| formula | symmetry | case | theory | remark | result | lab value |
|---|---|---|---|---|---|---|
| VMo2B2 | P4/mbm, no. 127 | - | DFT (r2SCAN) | metallic, and in good metals electrons carry most of the heat | electronic contribution to the thermal conductivity at 300 K (Wiedemann–Franz law) 30 W m-1 K-1; ratio of bulk modulus to shear modulus 1.47; longitudinal sound velocity vL 8.47 km s⁻¹; transverse wave speed cT 5.05 km s⁻¹; average elastic wave velocity vm 5.59 km s⁻¹; Debye temperature (ΘD) 753 K; glass limit of κ_lat 2.1 W m-1 K-1 | - |
| La2S3 | P-3m1, no. 164 | - | DFT (r2SCAN) | - | D_calc 4.613 g cm⁻³; mean distance to the closest neighbouring atom 2.882 Å; a 4.652 Å; cell length c 7.183 Å; average distance from the S site to its first coordination shell 2.988 Å | La2S3 (phase not stated): density 4.92 g/cm³ (293 K) |
| La3SnO | C2/m | - | r2SCAN+rVV10 | - | B0 48 GPa | - |
| Y6MoSb2 | P-62m, no. 189 | 121Sb Mössbauer parameters | r2SCAN+rVV10 | - | Sb Mössbauer shift δ (w.r.t. InSb) 1.72 mm/s; Sb Mössbauer quadrupole coupling constant e²qQ 0.22 mm/s; EFG tensor eigenvalue Vzz for Sb -0.50 ×10²¹ V/m²; Sb quadrupolar asymmetry parameter ηQ 0.00 | - |